Within PBEsol, Mn$_2$Ni$_3$Cu (P4/mmm, No. 123) (remark: another spin order may be lower) is found to have a net magnetic moment of 8.70 μB/formula unit.